## Ba4 Pd1 in P2/m
r²SCAN results
unit cell volume (Z = 1): 273.4 Å³

## Al3 As2 Ga1 Sb2 in R3m
GGA-PBEsol results
conventional cell volume (hexagonal axes): 621.6 Å³
number of formula units Z: 3

## BaFeTeO6 in P312
GGA-PBEsol results
conventional cell volume: 129.0 Å³
number of atoms in the cell: 9

## Zr4Ti3Ge2C6 in P63/mmc
r²SCAN results
unit cell volume: 399.0 Å³
number of atoms in the cell: 30

## In1 Nb4 S8 in F-43m
r²SCAN results
unit cell volume (52 atoms): 1057 Å³

## B2 O6 Sn1 Zr1 in R-3
GGA-PBEsol results
unit cell volume (hexagonal axes, Z = 3): 359.9 Å³

## Ge1 In2 Na2 Se6 in Cc
r²SCAN+rVV10 results
cell volume V: 1247 Å³
number of formula units Z: 4

## Ag7 Cu3 in P4/mmm
PET-MAD-S 1.6 (machine-learned potential) results
cell volume V: 156.1 Å³
number of atoms in the cell: 10
volume per atom: 15.61 Å³